Computed values

CaAgZn2Ga2 [P-3m1]; r²SCAN; wavelength at the reflectance minimum 420 nm; reflectivity at the dip 55 %
orthorhombic AlB4Mn2W [Pmmm, no. 47]; MACE-MPA-0 (machine-learned potential); E_f -0.39 eV per atom
a-Si2N2O, substitutional hydrogen impurity at the nitrogen site (H_N), mean over sites; HSE06 (remark: this method missed its lab check in oxides; a learned potential made the glass); ε_vert(+2→+1) − E_VBM 3.07 eV; unrelaxed charge transition level, energy below E_CBM, +2 → +1 in the +2 geometry 1.62 eV; ε_vert(+1→0) − E_VBM 2.92 eV; unrelaxed charge transition level, energy below E_CBM, +1 → 0 in the +1 geometry 1.78 eV; ε_vert(-1→0) − E_VBM 2.57 eV; unrelaxed charge transition level, energy below E_CBM, -1 → 0 in the -1 geometry 2.12 eV
rhombohedral CoFe3 [R-3m, no. 166]; r²SCAN; electric field gradient Vzz at Fe 2.09 ×10²¹ V/m²; iron electric field gradient (EFG) asymmetry parameter 0.79; electric field gradient Vzz at Co 2.44 ×10²¹ V/m²; cobalt electric field gradient (EFG) asymmetry parameter 0.00; Co quadrupolar coupling magnitude 24.8 MHz; highest nuclear quadrupole resonance frequency of cobalt 5.31 MHz
monoclinic La2SiZn2 [C2/m, no. 12]; r²SCAN; imaginary part of the interband dielectric function at 3 eV 10; imaginary part of the interband dielectric function at 5 eV 8.5
tetragonal Cu2HgGeS4(110)/cubic HfPdSn(110) junction; r²SCAN+rVV10 with HSE06 band edges; valence band offset (Cu2HgGeS4 relative to HfPdSn) -0.29 eV; conduction band offset (Cu2HgGeS4 relative to HfPdSn) 0.21 eV
hexagonal CrSe6Ta3 [P6_322, no. 182]; HSE06; theoretical bandgap energy 0.00 eV
MgRuGe4 [I4/mcm]; r²SCAN; unscreened Drude plasma energy 3.36 eV; lowest of the three principal unscreened plasma energies 1.47 eV; lowest plasmon frequency 18.25 eV; solar-weighted absorptance of an optically thick sample 43 %; visible transmittance T_vis at a film thickness of 10 nm 19 %; hyperbolic spectral bandwidth Δ(ħω) 0.23 eV
triclinic C9H12Br2CuN4O3 [P-1, no. 2]; r²SCAN+rVV10; nearest-neighbour bond length d(Cu–O) 1.89 Å; nearest-neighbour bond length d(H–Br) 2.20 Å
rhombohedral C5Cr2Ta2Ti [R3m, no. 160]; PBEsol; cell length a 3.062 Å; lattice parameter c 36.07 Å; D_calc 9.764 g/cm³; mean NN distance 2.116 Å
hexagonal AgAu6In [P-6m2, no. 187]; PET-MAD-S 1.6 (machine-learned potential); K0 106 GPa
hexagonal AgCu2 [P6_3/mmc, no. 194]; PBEsol+D3(BJ); density of states within about 0.2 eV of the Fermi energy 0.281 states/eV per atom